First-principles data

Ba8RhCuAu2 (space group P2/m) | r2SCAN meta-GGA | states at Fermi level with spin-orbit coupling 0.61 per eV per atom
CaPd9Sb2 (space group P4/mmm) | r2SCAN meta-GGA | states at Fermi level with spin-orbit coupling 0.29 per eV per atom
BaAuGe (space group P-6m2) | r2SCAN meta-GGA | states at Fermi level with spin-orbit coupling 0.85 per eV per atom
Y3Cu4Sn2Si2 (space group Immm) | r2SCAN meta-GGA | states at Fermi level with spin-orbit coupling 0.21 per eV per atom